DFT results

Calculations on BaSrBi₂B₂S₈ (Cm, No. 8) with GGA-PBEsol yield a directionally averaged hole effective mass (harmonic mean) of 0.621 m₀ and a maximum phonon frequency at Γ (simulation cell) of 896.2 cm^-1.
Calculations on kagome Fe3Sn2 (R-3m) (at 600 K) with r²SCAN (remark: metallic, and in good metals electrons carry most of the heat; by PBEsol, their part is 14 W/(m K) at 300 K; the lattice part leaves out scattering by electrons, so may be too high) yield a lattice thermal conductivity of 0.98 W m-1 K-1, an isotopically pure lattice thermal conductivity of 0.98 W m-1 K-1, a lattice thermal conductivity at a grain size of 100 nm of 0.92 W m-1 K-1, a lattice thermal diffusivity (D_lat) of 0.39 mm²/s, a volumetric heat capacity at constant volume of 2.49 MJ/(m³ K) and an anharmonic linewidth/frequency (heat-capacity-weighted, %) of 6.7.
Calculations on Sc₂O₂Se (Fddd, No. 70) with r²SCAN yield a calculated smallest direct band-gap energy Eg,dir of 2.18 eV.
Calculations on Pd5P (Cmme) with LAK yield a DOS within ~0.4 eV of EF of 0.779 states/eV per atom.
With r²SCAN+rVV10, we obtain for amorphous Al52Si35Hf13 oxynitride with 50% N (remark: a learned potential made the glass; this method failed its lab check; its conductivities tend to be low) a κAF(100 K) of 0.407 W m-1 K-1, a κAF(150 K) of 0.652 W m-1 K-1, a κAF(200 K) of 0.844 W m-1 K-1, a κAF(250 K) of 0.988 W m-1 K-1, a κAF(400 K) of 1.24 W m-1 K-1 and a κAF(500 K) of 1.32 W m-1 K-1.
With r²SCAN+SOC, we obtain for ordered MgTe₀.₅S₀.₅ (R3m, No. 160) an intrinsic σ/τ along the a axis at 900 K of 5.3e-05 ×10¹⁸ per Ω m s and a σc/τ (undoped, 900 K) of 3.9e-05 ×10¹⁸ per Ω m s.
With r²SCAN+rVV10, we obtain for a-In–Se (17 at.% In and 83 at.% Se) (remark: a learned potential made the glass; this method failed its lab check; its conductivities tend to be low) an Allen–Feldman (AF) thermal conductivity at T = 300 K of 0.146 W m-1 K-1 and a 300 K thermal diffusivity of 0.108 mm²/s.
With HSE, we obtain for ordered Sr₀.₇₅Ca₀.₂₅O (Pm3̄m, No. 221) a calculated smallest direct band-gap energy Eg,dir of 4.86 eV and a calculated energy gap including spin-orbit interaction of 4.83 eV.
With r²SCAN, we obtain for Ca₃AsP (Pnma, No. 62) a modulus of elasticity in shear of 28 GPa and a Young's modulus E of 71 GPa.
With MS0, we obtain for Sr₂MgRhO₆ (R3̄, No. 148) (remark: not the ground state; doubtful: the run may have ended in a false, metastable or unconverged electronic or spin state) a DOS within ~0.4 eV of EF of 0.640 states/eV per atom and a largest atomic spin magnetic moment of 0.000 μB.
Calculations on Lu₃BiSe₂ (P3̄m1, No. 164) with r²SCAN yield a calculated energy gap including spin-orbit interaction of 0.00 eV.
With r²SCAN, we obtain for NbV2Ga3 (Cmmm) a 4p-projected electron count per Ga site in the occupied bands of 2.3 and an occupied Ga 4p band centre relative to EF of -4.01 eV.
Calculations on stannite Ag₂CdSnSe₄ with HSE06+SOC yield an intrinsic σ/τ along the a axis at 600 K of 0.0054 ×10¹⁸ per Ω m s, an intrinsic σ/τ along the a axis at 900 K of 0.090 ×10¹⁸ per Ω m s, a σc/τ (undoped, 600 K) of 0.0049 ×10¹⁸ per Ω m s and a σc/τ (undoped, 900 K) of 0.083 ×10¹⁸ per Ω m s.
Calculations on Ag₂CdSiO₄ (I4̄2m, No. 121) (with the lattice vectors of Ag₂ZnSiO₄) with GGA-PBEsol yield a lowest optical-branch frequency at the BZ center (negative for an imaginary mode) of -32.67 cm^-1.
With r²SCAN, we obtain for a MgPb₃SnS₅(112̄0) slab (R3m, No. 160) (slab thickness = 8.1 Å) (remark: doubtful: the cells may differ in a second way, such as a distortion that only some of them made, so their differences needn't come from the stated change) a surface ionisation energy of 4.79 eV.
Calculations on Lu2ZrO5 (Cmcm) with r²SCAN yield a u_rms(Lu) along a at 298 K of 0.063 angstrom, a root mean square displacement (RMSD) of Lu along the crystallographic b axis at 298 K of 0.060 angstrom, a √⟨u_c²⟩ of Lu at 298 K of 0.064 angstrom, a u_rms(Zr) along a at 298 K of 0.066 angstrom, a root mean square displacement (RMSD) of Zr along the crystallographic b axis at 298 K of 0.062 angstrom and a √⟨u_c²⟩ of Zr at 298 K of 0.055 angstrom.
With rev-vdW-DF2, we obtain for Ti₂Fe (I4/mmm, No. 139) (remark: doubtful: it includes the strain energy of another functional's geometry) a heat of formation of -0.29 eV atom⁻¹.
Calculations on a Be₅Au/6H-SiC (0001̄) Schottky contact with r²SCAN with HSE06 band edges (remark: this method failed its lab check) yield an n-type SBH of 1.60 eV and a p-type SBH of 1.31 eV.
Calculations on Co₂Ni₄Ga₂C (P4/mmm, No. 123) with r²SCAN yield a magnetic moment of 0.00 Bohr magnetons per atom.
With GGA-PBEsol, we obtain for MgBe2SeS2 (Cc) (-1.2% uniaxial strain along [001]) a lowest optical-branch frequency at the BZ center (negative for an imaginary mode) of 86.01 cm^-1.
With r²SCAN, we obtain for MnFeGa (Pnma, No. 62) a manganese 3d density of states at the Fermi energy per eV per manganese atom of 0.44, an iron 3d density of states at the Fermi energy per eV per iron atom of 0.72, a gallium 4s density of states at the Fermi energy per eV per gallium atom of 0.036 and a gallium 4p density of states at the Fermi energy per eV per gallium atom of 0.24.
With r²SCAN, we obtain for Ba₂Pt₄Sb₃As (P4̄m2, No. 115) a Vzz(Ba) of 0.82 ×10²¹ V/m², a Ba quadrupolar asymmetry parameter ηQ of 0.80, an unsigned quadrupole coupling constant (QCC) of Ba of 4.71 MHz, a max. NQR freq. (Ba) of 2.59 MHz, a Vzz(As) of -11.0 ×10²¹ V/m² and an As quadrupolar asymmetry parameter ηQ of 0.00.
Calculations on a bilayer with PtTeS on top of GaS with HSE06 with r²SCAN's spin-orbit shift yield a calculated band gap of GaS of 3.297 eV and a calculated band gap of PtTeS of 1.230 eV.
Calculations on ScMoAl (Amm2, No. 38) with r²SCAN yield a scandium 3d density of states at the Fermi energy per eV per scandium atom of 0.76, a molybdenum 4d density of states at the Fermi energy per eV per molybdenum atom of 0.82 and an aluminum 3p density of states at the Fermi energy per eV per aluminum atom of 0.26.